Calculated properties

[r2SCAN+rVV10] La4S2Br3 in No. 164: hull distance = 18 meV/atom, cohesion energy = 5.21 eV atom⁻¹, electronic density of states at the Fermi level N(EF) = 0.52 per eV per atom, γ_bare = 11.07 mJ/(mol K²), calculated density = 5.51 g/cc
[PBEsol+DMFT] SrMoCO2 in No. 123: electronic specific heat coefficient Cel/T = 3.530 mJ/(mol K²)
[DFT-r2SCAN] Sr2Ca3Ag4 in No. 14: hull distance = 0.0 meV/atom, cohesion energy = 2.65 eV atom⁻¹, electronic density of states at the Fermi level N(EF) = 0.56 per eV per atom, γ_bare = 11.97 mJ/(mol K²), calculated density = 4.47 g/cc
[DFT-r2SCAN] NbNiPd in Pmmn: hull distance = 43 meV/atom, cohesion energy = 5.37 eV atom⁻¹, electronic density of states at the Fermi level N(EF) = 0.62 per eV per atom, γ_bare = 4.38 mJ/(mol K²), calculated density = 10 g/cc
[PET-OMAD-S (machine-learned potential)] A15 Nb3Bi: lowest zone-centre optic mode frequency (negative when imaginary) = 80.41 cm⁻¹, directionally averaged linear coefficient of thermal expansion (CTE) at room temperature = 8.873 10⁻⁶/K, mode-averaged Grüneisen parameter at room temperature = 2.008, heat capacity Cp at room temperature = 97.00 J/(mol K), standard entropy at 298.15 K = 142.36 J/(mol K)
[DFT-r2SCAN] Ni3Ge in No. 194: hull distance = 34 meV/atom, cohesion energy = 4.67 eV atom⁻¹, electronic density of states at the Fermi level N(EF) = 0.52 per eV per atom, γ_bare = 4.92 mJ/(mol K²), calculated density = 9.36 g/cc
[DFT-r2SCAN] La6RuAu2O in No. 14: hull distance = 76 meV/atom, cohesion energy = 4.99 eV atom⁻¹, electronic density of states at the Fermi level N(EF) = 0.77 per eV per atom, γ_bare = 18.2 mJ/(mol K²), calculated density = 8.03 g/cc, SOC-corrected formation energy = -1.044 eV atom⁻¹
[PBEsol+DMFT] LaRuIrAsSi in P4mm, 1 + 1 superlattice: electronic specific heat coefficient Cel/T = 4.020 mJ/(mol K²)
[r2SCAN, quasi-harmonic to first order, at constant pressure, with the electrons' part, if any] Rb8Sr6Lu6SnTe7O42 in No. 148: heat capacity at constant pressure at room temperature (r2SCAN) = 1428 J/(mol K)
[PBEsol+DMFT] NiNbO4(001) surface in No. 12, 6.1 Å slab: electronic specific heat coefficient Cel/T = 33.642 mJ/(mol K²)
[DFT-r2SCAN] CrPd3H in No. 221: hull distance = 0.0 meV/atom, cohesion energy = 3.77 eV atom⁻¹, electronic density of states at the Fermi level N(EF) = 0.58 per eV per atom, γ_bare = 6.85 mJ/(mol K²), calculated density = 9.96 g/cc
[r2SCAN+rVV10] amorphous SiCaZrON (25.1 at.% Si, 9.2 at.% Ca, 2.6 at.% Zr, 59.9 at.% O and 3.2 at.% N) (remark: a learned potential made the glass): vibrational entropy (300 K) = 1.90 k_B per atom, zero-point energy = 93.0 meV/atom
[r2SCAN+rVV10] amorphous lead tellurium oxide (Pb/(Pb+Te) = 0.4) (remark: a learned potential made the glass): vibrational entropy (300 K) = 3.52 k_B per atom, zero-point energy = 53.5 meV/atom
[DFT-r2SCAN] Sc6GeS4 in Cmcm: hull distance = 14 meV/atom, cohesion energy = 5.38 eV atom⁻¹, electronic density of states at the Fermi level N(EF) = 0.48 per eV per atom, γ_bare = 12.5 mJ/(mol K²), calculated density = 3.79 g/cc
[r2SCAN+rVV10] Ba7Bi2SbO2 in No. 139: hull distance = 20 meV/atom, cohesion energy = 4.19 eV atom⁻¹, electronic density of states at the Fermi level N(EF) = 0.38 per eV per atom, γ_bare = 10.8 mJ/(mol K²), calculated density = 6.15 g/cc, SOC-corrected formation energy = -1.747 eV atom⁻¹
[PBEsol+DMFT] TiIr2 in No. 65: electronic specific heat coefficient Cel/T = 4.380 mJ/(mol K²)
[DFT-r2SCAN] Sr2SnIrO6 in No. 14: entropy of lattice vibrations at 50 K = 15 J/(mol K), entropy of lattice vibrations at 100 K = 60 J/(mol K), entropy of lattice vibrations at 200 K = 152 J/(mol K), entropy of lattice vibrations at 298 K = 227 J/(mol K), entropy of lattice vibrations at 600 K = 382 J/(mol K), entropy of lattice vibrations at 1000 K = 504 J/(mol K)
[r2SCAN+rVV10] LiTl2CuSe4 in No. 82: entropy of lattice vibrations at 50 K = 64.0 J/(mol K), entropy of lattice vibrations at 100 K = 140.8 J/(mol K), entropy of lattice vibrations at 200 K = 252.0 J/(mol K), entropy of lattice vibrations at 298 K = 325.6 J/(mol K), entropy of lattice vibrations at 600 K = 460.8 J/(mol K), entropy of lattice vibrations at 1000 K = 561.6 J/(mol K)
[DFT-r2SCAN] La2Cu3Zn2 in No. 63: hull distance = 33 meV/atom, cohesion energy = 3.45 eV atom⁻¹, electronic density of states at the Fermi level N(EF) = 0.64 per eV per atom, γ_bare = 10.57 mJ/(mol K²), calculated density = 7.18 g/cc
[PBEsol+DMFT] CoRh2Ni in No. 119: electronic specific heat coefficient Cel/T = 33.292 mJ/(mol K²)
[DFT-r2SCAN] Ta3B2 in No. 127: mass-specific heat capacity at room temperature = 0.180 J g⁻¹ K⁻¹, molar electronic heat capacity Ce = 1.0 J/(mol K)
[PBEsol+DMFT] MnFe2Pt in No. 166, at the lattice parameters of MnFe2Ni: electronic specific heat coefficient Cel/T = 61.44 mJ/(mol K²)
[DFT-r2SCAN] Mg6Cu16Si7 in No. 225: entropy of lattice vibrations at 50 K = 58 J/(mol K), entropy of lattice vibrations at 100 K = 244 J/(mol K), entropy of lattice vibrations at 200 K = 600 J/(mol K), entropy of lattice vibrations at 298 K = 853 J/(mol K), entropy of lattice vibrations at 600 K = 1337 J/(mol K), entropy of lattice vibrations at 1000 K = 1699 J/(mol K)
[DFT-r2SCAN] La2Co4GeSi3 in P4mm: hull distance = 2 meV/atom, cohesion energy = 5.09 eV atom⁻¹, electronic density of states at the Fermi level N(EF) = 0.59 per eV per atom, γ_bare = 14.0 mJ/(mol K²), calculated density = 6.75 g/cc